The B–Er exchange defect in cubic ErRh3B (#221) (charge: 0) was studied in r²SCAN (remark: ends as another defect, in which an exchanged atom lies far from the site that it was given), where its formation energy of a close antisite pair equals 5.36 eV.